At the SCAN0 level, ordered Si0.5Sn0.5 [No. 216] shows a unit cell volume of 212.7 Å³, a number of atoms in the cell of 8 and a volume per atom of 26.58 Å³.
According to r2SCAN meta-GGA, Ba2CuTe3 [P21/c] has a unit cell volume of 2607 Å³ and a number of atoms in the cell of 72.
At the r²SCAN+rVV10 level, InAl2P3 [Cc] shows a unit cell volume (24 atoms) of 526.8 Å³ and a volume per atom of 21.95 Å³.
At the DFT (PBEsol) level, CuSiO3 [No. 148] shows a unit cell volume (hexagonal axes, 30 atoms) of 266.0 Å³.
According to r2SCAN meta-GGA, TiTaSi2As2 [No. 99] has a unit cell volume (Z = 1) of 95.16 Å³.
According to DFT (PBEsol), CdHgP4 [F222] has a unit cell volume of 523.0 Å³ and a number of atoms in the cell of 24.
According to r2SCAN meta-GGA, La2PoTe [No. 123] has a unit cell volume of 141.9 Å³ and a number of formula units Z of 1.
At the r2SCAN meta-GGA level, Hf15TcO32 [No. 1] shows a unit cell volume (48 atoms) of 553.0 Å³.
At the r²SCAN+D4 level, rhombohedral MoSe2 shows a unit cell volume (hexagonal axes, Z = 3) of 189.0 Å³ and a volume per atom of 21.00 Å³.
At the BEEF-vdW level, K2CaSnS4 [No. 10] shows a unit cell volume of 209.7 Å³, a number of atoms in the cell of 8 and a volume per atom of 26.22 Å³.
According to DFT-LDA, Mg2SeCl2 [P-3m1] has a unit cell volume of 103.6 Å³, a number of formula units Z of 1 and a volume per atom of 20.73 Å³.
According to r²SCAN+rVV10, MgCd2Se3 [Cmc21] has a unit cell volume of 661.9 Å³, a number of atoms in the cell of 24 and a volume per atom of 27.58 Å³.
According to r²SCAN+D3(BJ), PtS2 [No. 186] has a unit cell volume of 114.9 Å³ and a number of formula units Z of 2.
At the r²SCAN+rVV10 level, ordered Sr0.2Ca0.8Se [No. 12] shows a unit cell volume (20 atoms) of 533.8 Å³.
According to mBEEF, K3NiO2 [P42/mnm] has a unit cell volume (12 atoms) of 262.3 Å³ and a volume per atom of 21.85 Å³.
At the r²SCAN+U level, Tl2Mo4O13 [R3] shows a unit cell volume (hexagonal axes, 114 atoms) of 1912 Å³.
According to DFT (PBEsol), Ba2MnTeO6 [Fm-3m] (remark: not the ground state) has a unit cell volume (Z = 4) of 544.4 Å³.
According to r2SCAN meta-GGA, EuNiP [No. 194] has a unit cell volume of 110.6 Å³ and a number of formula units Z of 2.
At the DFT (PBEsol) level, hcp Zn shows a unit cell volume of 28.46 Å³ and a number of atoms in the cell of 2.
According to PET-OMat-S (machine-learned potential), Pt5NiCu4 [P4/mmm] has a unit cell volume of 137.2 Å³ and a number of formula units Z of 1.
According to PET-OMat-S+D3(BJ) (machine-learned potential), cubic double perovskite Sr2CdWO6 has a unit cell volume (40 atoms) of 570.4 Å³ and a volume per atom of 14.26 Å³.
According to PET-OMAD-S (machine-learned potential), MoSi3C4 [No. 156] has a unit cell volume (16 atoms) of 174.2 Å³.
At the MACE-MPA-0+D3(BJ) (machine-learned potential) level, Li3PSeS3 [Ama2] shows a unit cell volume (32 atoms) of 615.9 Å³ and a volume per atom of 19.25 Å³.
According to DFT (PBE), CaPt5 [No. 191] has a unit cell volume of 111.2 Å³, a number of atoms in the cell of 6 and a volume per atom of 18.53 Å³.